trigonal Hg6Be2S5Se3 (space group P3m1) by PBEsol => unit cell volume 378.9 Å³, number of formula units Z 1
tetragonal PdPtSc2 (space group P4/mmm) by HSE12s => volume of the unit cell (Z = 1) 71.64 Å³, volume per atom 17.91 Å³
rhombohedral Ga3Sb2P5 (space group R3m) by LDA => unit cell volume (hexagonal axes) 632.9 Å³, number of atoms in the cell 30, volume per atom 21.10 Å³
rhombohedral Ag3AsSe3 (space group R3c) by r²SCAN+D4 => unit cell volume (hexagonal axes) 974.0 Å³, number of atoms in the cell 42
tetragonal Pt3YP (space group I4mm) by PBEsol => unit cell volume 169.9 Å³, number of atoms in the cell 10
rhombohedral ZnBa2SeO6 (space group R-3m) by PET-MAD-S 1.6 (machine-learned potential) => cell volume V (hexagonal axes) 790.6 Å³, number of atoms in the cell 60
monoclinic Zn4SbPN6 (space group Cm) by MACE-MPA-0 (machine-learned potential) => cell volume V 291.5 Å³, number of formula units Z 2
orthorhombic WTaTe4 (space group Pmn21) by r²SCAN+rVV10 => unit cell volume 313.3 Å³, number of formula units Z 2, volume per atom 26.11 Å³
rhombohedral TiLa2SrO6 (space group R-3) by r²SCAN+rVV10 => volume of the conventional unit cell (hexagonal axes, 30 atoms) 434.5 Å³, volume per atom 14.48 Å³
tetragonal PtTa2 (space group I4/mcm) by PBEsol => unit cell volume (12 atoms) 207.8 Å³
tetragonal MgNaBN2 (space group I-4m2) by r2SCAN => unit cell volume 147.4 Å³, number of formula units Z 2
CdTiI6 (space group R3) by r²SCAN+D4 => unit-cell volume (hexagonal axes) 913.0 Å³, number of formula units Z 3, volume per atom 38.04 Å³
tetragonal Cd2TlNaO4 (space group I4/mmm) by r2SCAN => unit cell volume (16 atoms) 208.8 Å³
monoclinic AlIr6Y2 (space group C2/m) by SG4 => unit cell volume (Z = 2) 308.2 Å³
tetragonal Li (space group I4/mmm) by BLYP => conventional cell volume 40.04 Å³, number of atoms in the cell 2
tetragonal ordered LaP0.2Sb0.8 (space group I4/mmm) by PET-MAD-S 1.6 (machine-learned potential) => unit cell volume (20 atoms) 671.9 Å³
ScMnGe2 (space group Pbam) by r2SCAN => unit cell volume (Z = 12) 801.1 Å³
monoclinic NiPtGeSi (space group Pm) by PBEsol => volume of the unit cell (8 atoms) 112.0 Å³
tetragonal Ni3Co4Mn (space group P-4m2) by MEAM (force field) => unit-cell volume 89.05 Å³, number of formula units Z 1
tetragonal CuO (space group P42/mmc) by PBE => cell volume V 44.98 Å³, number of atoms in the cell 4
LaAu4In (space group F-43m) by r2SCAN => volume of the unit cell 509.8 Å³, number of atoms in the cell 24, volume per atom 21.24 Å³
L12 Pd3Au (space group Pm-3m) by OFR2 => volume of the conventional unit cell 60.93 Å³, number of formula units Z 1
orthorhombic Al3BP3As (space group Pmm2) by optB86b-vdW => unit cell volume (Z = 1) 149.9 Å³, volume per atom 18.74 Å³
triclinic HfAg2BaSe3S (space group P1) by r2SCAN => volume of the conventional unit cell 221.7 Å³, number of formula units Z 1
Y4GaN5 (space group Immm) by HSE06 => unit-cell volume (20 atoms) 272.2 Å³, volume per atom 13.61 Å³
rhombohedral Sm3NdNa4Se8 (space group R-3m) by r²SCAN+rVV10 => conventional cell volume (hexagonal axes, Z = 3) 1263 Å³
β-GaO2H by optB86b-vdW => unit cell volume 64.40 Å³, number of formula units Z 2
trigonal CuCoVTiCa (space group P-3m1) by r2SCAN => conventional cell volume 386.2 Å³, number of formula units Z 4
tetragonal BiOS (space group I4/mmm) by r²SCAN+rVV10 => unit cell volume 223.9 Å³, number of formula units Z 4
trigonal Zn5CdSeTe5 (space group P3m1) by PBEsol => conventional cell volume 335.3 Å³, number of formula units Z 1
orthorhombic CoRu5NbTa (space group Immm) by PBE => unit cell volume 230.1 Å³, number of formula units Z 2
monoclinic Pr4Ca3C2Br10 (space group C2/m) by r²SCAN+rVV10 => unit cell volume 1123 Å³, number of formula units Z 2